Calculated properties

We ran r2SCAN, quasi-harmonic to first order, at constant pressure, with the electrons' part, if any on RaInO3 (Pm-3m, cubic) and found that its heat capacity at constant pressure at 300 K by r2SCAN is 115.5 J/(mol K).
We ran r2SCAN, quasi-harmonic to first order, at constant pressure, with the electrons' part, if any on MnSc2S4 (Fd-3m, cubic) and found that its heat capacity at constant pressure at 300 K by r2SCAN is 158.9 J/(mol K).
We ran r2SCAN, quasi-harmonic to first order, at constant pressure, with the electrons' part, if any on tristrontium magnesium disilicate (Sr3MgSi2O8) (C2/c, monoclinic) and found that its heat capacity at constant pressure at 300 K by r2SCAN is 262 J/(mol K).
We ran r2SCAN, quasi-harmonic to first order, at constant pressure, with the electrons' part, if any on YB4 (P4/mbm) and found that its heat capacity at constant pressure at 300 K by r2SCAN is 73.0 J/(mol K).
We ran r2SCAN, quasi-harmonic to first order, at constant pressure, with the electrons' part, if any on lakargiite (calcium zirconium trioxide) (CaZrO3) and found that its heat capacity at constant pressure at 300 K by r2SCAN is 101.5 J/(mol K). In experiments on it, the heat capacity is 99.2 J/(mol K) (300 K).
When GdIrAl2 (Cmcm) is calculated with r2SCAN, quasi-harmonic to first order, at constant pressure, with the electrons' part, if any, the heat capacity at constant pressure at 300 K by r2SCAN is 94.4 J/(mol K).
When Sc2ZnN (Cmcm, orthorhombic) is calculated with r2SCAN, quasi-harmonic to first order, at constant pressure, with the electrons' part, if any, the heat capacity at constant pressure at 300 K by r2SCAN is 88.0 J/(mol K).
When AgSnSe2 (R-3m) is calculated with r2SCAN+rVV10, quasi-harmonic to first order, at constant pressure, with the electrons' part, if any, the heat capacity at constant pressure at 300 K by r2SCAN is 102.0 J/(mol K).
When Al2SiO5 (Pmmn, orthorhombic) is calculated with r2SCAN, quasi-harmonic to first order, at constant pressure, with the electrons' part, if any, the heat capacity at constant pressure at 300 K by r2SCAN is 123.2 J/(mol K). When Al2SiO5 (sillimanite, Pnma) is measured, the heat capacity is 120 J/(mol K) (273 K).
We ran r2SCAN, quasi-harmonic to first order, at constant pressure, with the electrons' part, if any on W4Tc (I4/m) and found that its heat capacity at constant pressure at 300 K by r2SCAN is 122.0 J/(mol K).
When Ca3SbBO3 (P63/mmc, hexagonal) is calculated with r2SCAN, quasi-harmonic to first order, at constant pressure, with the electrons' part, if any, the heat capacity at constant pressure at 300 K by r2SCAN is 156.8 J/(mol K).
We ran r2SCAN, quasi-harmonic to first order, at constant pressure, with the electrons' part, if any on cobalt monotelluride (CoTe) (P63/mmc, hexagonal) and found that its heat capacity at constant pressure at 300 K by r2SCAN is 50.0 J/(mol K).
When LiCuSi2B12 (Pc, monoclinic) is calculated with r2SCAN, quasi-harmonic to first order, at constant pressure, with the electrons' part, if any, the heat capacity at constant pressure at 300 K by r2SCAN is 221 J/(mol K).
We ran r2SCAN, quasi-harmonic to first order, at constant pressure, with the electrons' part, if any on Nb5Fe4Pd (C2/m, monoclinic) and found that its heat capacity at constant pressure at 300 K by r2SCAN is 242 J/(mol K).
When Co7Ni2 (P-31m, trigonal) is calculated with r2SCAN, quasi-harmonic to first order, at constant pressure, with the electrons' part, if any, the heat capacity at constant pressure at 300 K by r2SCAN is 217.8 J/(mol K).
When iridium (Ir) is calculated with r2SCAN, quasi-harmonic to first order, at constant pressure, with the electrons' part, if any, the heat capacity at constant pressure at 300 K by r2SCAN is 24.9 J/(mol K). In experiments on it, the heat capacity is 6 cal/(mol K) (fcc, 298 K).